Calculated properties

Compound; Symmetry; Method; Permittivity at 633 nm (ε1); Permittivity at 633 nm (ε2)
Ca2YAg3; P4/mmm; r2SCAN meta-GGA; -4.6; 6.6
SmRuSi; P4/nmm, no. 129; r2SCAN meta-GGA; 6.3; 13
Nb4NiB; P4/mcc; r2SCAN meta-GGA; -2.6; 28
BaPt2B; Ima2, no. 46; r2SCAN meta-GGA; -1.7; 15
SrRh4B4; P4_2/n, no. 86; r2SCAN meta-GGA; 7.4; 19
BaSr2Pd2; P4/mbm, no. 127; r2SCAN meta-GGA; -0.02; 15
Mg2In8Al; P4/mmm, no. 123; r2SCAN meta-GGA; -39; 20
SrPdSi; P213; r2SCAN meta-GGA; 1.4; 19
Ni2F5; C2/m, no. 12; r2SCAN+U; 0.91; 2.6
Cr4RuIr; F-43m, no. 216; r2SCAN meta-GGA; -2.5; 45
Mg5Ru; C2/m, no. 12; r2SCAN meta-GGA; 1.0; 20
PrNi; Cmcm, no. 63; r2SCAN meta-GGA; -1.5; 24
Y3PdZn3Ge2; P-62m, no. 189; r2SCAN meta-GGA; 8.0; 19
La2Pt4ZnGe3; P-4m2, no. 115; r2SCAN meta-GGA; -0.52; 13
Mg6Rh5Bi; Immm, no. 71; r2SCAN meta-GGA; -11; 17
SrPd2Sb2; P4/nmm, no. 129; r2SCAN meta-GGA; -6.9; 7.9
Sc5Pt4Cu; P4/mmm, no. 123; r2SCAN meta-GGA; -6.5; 6.4
Sr3Rh4Ga4; I-43m, no. 217; r2SCAN meta-GGA; -7.5; 14
WRh6Sb; P4/mmm, no. 123; r2SCAN meta-GGA; -0.62; 54
Ta2Pd3Pt4; C2/m, no. 12; r2SCAN meta-GGA; 11; 27
Y3Au4Si4; Immm, no. 71; r2SCAN meta-GGA; 8.7; 20